DFT results

## KLi2Sb (space group R-3m)
HSE12 results
remark: without LO-TO splitting
highest zone-center phonon: 380 cm⁻¹

## XeF4 (space group I4/m), at 8 GPa
rVV10 results
remark: without LO-TO splitting
highest zone-center phonon: 506 cm⁻¹

## C5H11KO8S (space group P21)
r2SCAN+rVV10 results
remark: without LO-TO splitting
highest zone-center phonon: 3628 cm⁻¹

## LaYPt2 (space group Amm2), +1.6% biaxial strain in the (001) plane, other dimensions held
HSE06 results
remark: without LO-TO splitting
highest zone-center phonon: 146 cm⁻¹